{"formula": "cotunnite hafnium(IV) oxide", "sg": "Pnma", "case": "conduction-band electrons", "xc": "r2SCAN + SOC", "max. power factor/τ (T = 300 K) [×10¹⁰ W/(m K² s)]": 4.7, "max. power factor/τ (T = 600 K) [×10¹⁰ W/(m K² s)]": 12, "max. power factor/τ (T = 900 K) [×10¹⁰ W/(m K² s)]": 21}
{"formula": "CuInSe2 (copper indium selenide)", "sg": "P-4m2", "case": "p-type transport", "xc": "r2SCAN + SOC", "remark": "The undoped crystal's own electrons and holes change the coefficient by 10 μV/K or more up to 10¹⁹ per cm³ at 300 K, up to 10²⁰ at 600 K and up to 10²⁰ at 900 K, and the second set's often at heavier doping and lower temperature too. Those values, of which some even have their sign reversed, hang on the gap, and on giving electrons and holes the same relaxation time. r2SCAN usually makes a gap too narrow", "max. power factor/τ (T = 300 K) [×10¹⁰ W/(m K² s)]": 13, "max. power factor/τ (T = 600 K) [×10¹⁰ W/(m K² s)]": 39, "max. power factor/τ (T = 900 K) [×10¹⁰ W/(m K² s)]": 68}
{"formula": "La1 O6 Sb1 Sr2", "sg": "P21/c", "case": "p-type transport", "xc": "HSE06 + SOC", "max. power factor/τ (T = 300 K) [×10¹⁰ W/(m K² s)]": 12, "max. power factor/τ (T = 600 K) [×10¹⁰ W/(m K² s)]": 17, "max. power factor/τ (T = 900 K) [×10¹⁰ W/(m K² s)]": 20}
{"formula": "cubic caesium lead fluoride", "case": "conduction-band electrons", "xc": "r2SCAN + SOC", "max. power factor/τ (T = 300 K) [×10¹⁰ W/(m K² s)]": 2.5, "max. power factor/τ (T = 600 K) [×10¹⁰ W/(m K² s)]": 6.8, "max. power factor/τ (T = 900 K) [×10¹⁰ W/(m K² s)]": 12}
{"formula": "Cu2SO4 (dicopper sulfate)", "sg": "Fddd", "case": "p-type transport", "xc": "r2SCAN + SOC", "max. power factor/τ (T = 300 K) [×10¹⁰ W/(m K² s)]": 19, "max. power factor/τ (T = 600 K) [×10¹⁰ W/(m K² s)]": 29, "max. power factor/τ (T = 900 K) [×10¹⁰ W/(m K² s)]": 32}
{"formula": "cubic barium zirconium oxide", "sg": "Pm-3m", "case": "conduction-band electrons", "xc": "HSE06 + SOC", "maximum S²σ/τ at 300 K for abs(S) ≥ 100 μV/K [×10¹⁰ W/(m K² s)]": 12}
{"formula": "LaLuO3 (lanthanum lutetium oxide)", "sg": "R-3", "case": "conduction-band electrons", "xc": "HSE06 + SOC", "max. power factor/τ (T = 300 K) [×10¹⁰ W/(m K² s)]": 6.8, "max. power factor/τ (T = 600 K) [×10¹⁰ W/(m K² s)]": 15, "max. power factor/τ (T = 900 K) [×10¹⁰ W/(m K² s)]": 22}
{"formula": "Au3 Sb4 Y3", "sg": "I-43d", "case": "conduction-band electrons", "xc": "r2SCAN + SOC", "remark": "The undoped crystal's own electrons and holes change the coefficient by 10 μV/K or more up to 10¹⁸ per cm³ at 600 K and up to 10¹⁹ at 900 K, and the second set's often at heavier doping and lower temperature too. Those values hang on the gap, and on giving electrons and holes the same relaxation time. r2SCAN usually makes a gap too narrow. HSE06 gives these bands a gap of 0.86 eV", "max. power factor/τ (T = 300 K) [×10¹⁰ W/(m K² s)]": 12, "max. power factor/τ (T = 600 K) [×10¹⁰ W/(m K² s)]": 32, "max. power factor/τ (T = 900 K) [×10¹⁰ W/(m K² s)]": 45}
{"formula": "Be1 Mg1 Te2", "sg": "P-4m2", "case": "conduction-band electrons", "xc": "r2SCAN + SOC", "maximum S²σ/τ at 600 K for abs(S) ≥ 100 μV/K [×10¹⁰ W/(m K² s)]": 32}
{"formula": "CaCdPb", "sg": "P-62m", "case": "holes", "xc": "HSE06 + SOC", "max. power factor/τ (T = 300 K) [×10¹⁰ W/(m K² s)]": 0.32}
{"formula": "Al1 Ba2 O6 Sb1", "sg": "Fm-3m", "case": "conduction-band electrons", "xc": "r2SCAN + SOC", "max. power factor/τ (T = 300 K) [×10¹⁰ W/(m K² s)]": 2.2, "max. power factor/τ (T = 600 K) [×10¹⁰ W/(m K² s)]": 6.0, "max. power factor/τ (T = 900 K) [×10¹⁰ W/(m K² s)]": 11}
{"formula": "O8 P2 Sr1 Zr1", "sg": "P-1", "case": "p-type transport", "xc": "HSE06 + SOC", "max. power factor/τ (T = 300 K) [×10¹⁰ W/(m K² s)]": 6.5, "max. power factor/τ (T = 600 K) [×10¹⁰ W/(m K² s)]": 13, "max. power factor/τ (T = 900 K) [×10¹⁰ W/(m K² s)]": 15}